First-principles data

r²SCAN gives half-Heusler ScRhTe a bulk modulus B of 121 GPa.

r²SCAN gives La₄Cu₂In₅ in P2/m a worst-axis resistivity scaling figure of merit ρ_0 × λ of 31.1 ×10⁻¹⁶ Ω m².